When La4CoPt3 [Pmm2, No. 25] is calculated with r2SCAN, the energy above hull (E_hull) is 75 meV per atom, the E_coh is 5.60 eV atom⁻¹, the total DOS at the Fermi energy is 0.67 per eV per atom, the band value of the electronic specific heat coefficient is 12.64 mJ/(mol K²), the ρ is 10.06 g cm⁻³ and the ΔE_f with SOC is -0.883 eV atom⁻¹.
We ran r2SCAN on Y3Cu [Immm, No. 71] and found that its energy above hull (E_hull) is 81 meV per atom, its E_coh is 4.10 eV atom⁻¹, its total DOS at the Fermi energy is 0.91 per eV per atom, its band value of the electronic specific heat coefficient is 8.60 mJ/(mol K²) and its ρ is 5.07 g cm⁻³.
We ran r2SCAN on Y2Ir3Ge [P63/mmc, No. 194] and found that its energy above hull (E_hull) is 56 meV per atom, its E_coh is 6.47 eV atom⁻¹, its total DOS at the Fermi energy is 0.60 per eV per atom, its band value of the electronic specific heat coefficient is 8.52 mJ/(mol K²), its ρ is 12.87 g cm⁻³ and its ΔE_f with SOC is -0.879 eV atom⁻¹.
We ran r2SCAN on ScIr4Sn6 [I-42m, No. 121] and found that its energy above hull (E_hull) is 87 meV per atom, its E_coh is 5.12 eV atom⁻¹, its total DOS at the Fermi energy is 0.29 per eV per atom, its band value of the electronic specific heat coefficient is 7.6 mJ/(mol K²), its ρ is 10.92 g cm⁻³ and its ΔE_f with SOC is -0.365 eV atom⁻¹.
When Ir3Te4S2 [C2/m] is calculated with r2SCAN, the energy above hull (E_hull) is 38 meV per atom, the E_coh is 4.41 eV atom⁻¹, the total DOS at the Fermi energy is 0.17 per eV per atom, the band value of the electronic specific heat coefficient is 3.51 mJ/(mol K²), the ρ is 9.82 g cm⁻³ and the ΔE_f with SOC is -0.352 eV atom⁻¹.
We ran r2SCAN on ScHf2Co3 [P4/mmm, No. 123] and found that its energy above hull (E_hull) is 0.0 meV per atom, its E_coh is 5.55 eV atom⁻¹, its total DOS at the Fermi energy is 0.36 per eV per atom, its band value of the electronic specific heat coefficient is 5.04 mJ/(mol K²), its ρ is 10.13 g cm⁻³ and its ΔE_f with SOC is -0.407 eV atom⁻¹.
We ran r2SCAN on Hf2Ti3Bi [Fmmm, No. 69] and found that its energy above hull (E_hull) is 81 meV per atom, its E_coh is 4.89 eV atom⁻¹, its total DOS at the Fermi energy is 0.84 per eV per atom, its band value of the electronic specific heat coefficient is 11.82 mJ/(mol K²), its ρ is 9.69 g cm⁻³ and its ΔE_f with SOC is -0.030 eV atom⁻¹.
When Sr3Zn4Si4 [Immm, No. 71] is calculated with r2SCAN, the energy above hull (E_hull) is 9 meV per atom, the E_coh is 3.16 eV atom⁻¹, the total DOS at the Fermi energy is 0.29 per eV per atom, the band value of the electronic specific heat coefficient is 7.5 mJ/(mol K²) and the ρ is 4.48 g cm⁻³.
We ran r2SCAN on Nb4GaGeC2 [P-6m2] and found that its energy above hull (E_hull) is 16 meV per atom, its E_coh is 6.55 eV atom⁻¹, its total DOS at the Fermi energy is 0.34 per eV per atom, its band value of the electronic specific heat coefficient is 6.48 mJ/(mol K²) and its ρ is 7.75 g cm⁻³.
We ran r2SCAN on Sr3Au4P2 [C2/m, No. 12] and found that its energy above hull (E_hull) is 23 meV per atom, its E_coh is 3.81 eV atom⁻¹, its total DOS at the Fermi energy is 0.17 per eV per atom, its band value of the electronic specific heat coefficient is 3.60 mJ/(mol K²), its ρ is 8.58 g cm⁻³ and its ΔE_f with SOC is -0.949 eV atom⁻¹.
When LaCuAuGa2 [Imm2] is calculated with r2SCAN, the energy above hull (E_hull) is 76 meV per atom, the E_coh is 3.96 eV atom⁻¹, the total DOS at the Fermi energy is 0.57 per eV per atom, the band value of the electronic specific heat coefficient is 6.70 mJ/(mol K²), the ρ is 9.08 g cm⁻³ and the ΔE_f with SOC is -0.582 eV atom⁻¹.
We ran r2SCAN on La4ZnGa2 [R-3m, No. 166] and found that its energy above hull (E_hull) is 66 meV per atom, its E_coh is 3.72 eV atom⁻¹, its total DOS at the Fermi energy is 0.92 per eV per atom, its band value of the electronic specific heat coefficient is 15.26 mJ/(mol K²) and its ρ is 6.14 g cm⁻³.